First-principles data

Crystal & Functional & Shortest film–substrate distance [Å] & Interface dipole barrier [eV] \\
\hline
TiSi(001)/SrS(100) junction, fit 2 & r2SCAN+rVV10 & 2.57 & 1.24 \\